{"formula": "Al5P2AsSb2", "sg": "R3m, #160", "xc": "optB88-vdW", "unit cell volume (hexagonal axes, 30 atoms) [Å³]": 745.1, "volume per atom [Å³]": 24.84}